DFT results

K3(N3)2Cl (P4/mmm) by r2SCAN => density 2.03 g/cc, decomposition energy (negative if stable) 34 meV atom⁻¹, atomisation energy per atom 3.82 eV atom⁻¹
VMoBr6 (P-6) by r²SCAN+rVV10 => density 4.96 g/cc, atomisation energy per atom 3.39 eV atom⁻¹
EuIn2 (P-3m1, no. 164) by PBE => density 7.44 g/cc, decomposition energy (negative if stable) 43 meV atom⁻¹, atomisation energy per atom 2.65 eV atom⁻¹, DOS(E_F) 0.69 per eV per atom
SrEuNb2O6 (Fm-3m, no. 225) by r2SCAN => density 6.59 g/cc, decomposition energy (negative if stable) 18 meV atom⁻¹, atomisation energy per atom 6.46 eV atom⁻¹, DOS(E_F) 0.26 per eV per atom
LiMgPdSb (F-43m, no. 216) by r²SCAN+rVV10 => density 6.14 g/cc, atomisation energy per atom 3.14 eV atom⁻¹, DOS(E_F) 0.30 per eV per atom
HfNbC2 (P4/mmm, no. 123) by PBEsol => density 10.61 g/cc, mean nearest-neighbour distance 2.256 Å, mean Hf–neighbor distance (6 nearest neighbors) 2.261 Å, mean Nb–neighbor distance (6 nearest neighbors) 2.261 Å
HfCoGa (P-62m) by r2SCAN => density 11.27 g/cc, decomposition energy (negative if stable) -7 meV atom⁻¹, atomisation energy per atom 5.16 eV atom⁻¹
Rb2(N3)Br (I4/mmm, no. 139) by PBEsol => density 3.37 g/cc
IrCuB (Fddd, no. 70) by PBE => density 12.04 g/cc, decomposition energy (negative if stable) 56 meV atom⁻¹, atomisation energy per atom 5.83 eV atom⁻¹, DOS(E_F) 0.08 per eV per atom
KPt2B2 (I4/mmm, no. 139) by r2SCAN => density 8.00 g/cc, atomisation energy per atom 5.03 eV atom⁻¹, DOS(E_F) 0.52 per eV per atom
Rb2Pd2Pt (C2/m) by r2SCAN => density 4.95 g/cc, decomposition energy (negative if stable) 55 meV atom⁻¹, atomisation energy per atom 3.12 eV atom⁻¹, DOS(E_F) 0.36 per eV per atom
Na2La2SnSe5 (Cm, no. 8) by r²SCAN+rVV10 => density 4.95 g/cc, decomposition energy (negative if stable) 22 meV atom⁻¹, atomisation energy per atom 4.45 eV atom⁻¹